yttrium hypocarbide electride was studied in r2SCAN+rVV10, where its mean linear thermal expansion (1000 K) equals 8.0 ppm/K and its mean linear thermal expansion (1300 K) equals 8.1 ppm/K.
CaMgGeO4 in Pnma was studied in r2SCAN meta-GGA, where its mean linear thermal expansion (100 K) equals 3.2 ppm/K, its mean linear thermal expansion (200 K) equals 7.4 ppm/K, its mean linear thermal expansion (300 K) equals 9.4 ppm/K, its mean linear thermal expansion (400 K) equals 10.3 ppm/K, its mean linear thermal expansion (500 K) equals 10.8 ppm/K and its mean linear thermal expansion (700 K) equals 11.3 ppm/K.
Within r2SCAN meta-GGA, Ru3Sn7 in Im-3m is found to have a mean linear thermal expansion (1000 K) of 10.5 ppm/K and a mean linear thermal expansion (1300 K) of 10.5 ppm/K.